Computed values

Within r²SCAN+rVV10, a stack of two La2GeI2 monolayers (remark: this method failed a lab check: normal stiffness) is found to have a normal stiffness of 29.2 GPa/nm.

bilayer NbS2 was studied in r²SCAN+rVV10, where its normal stiffness equals 76.7 GPa/nm, its shear stiffness equals 24.5 GPa/nm and its gap between the layers' outermost nuclei equals 2.92 Å.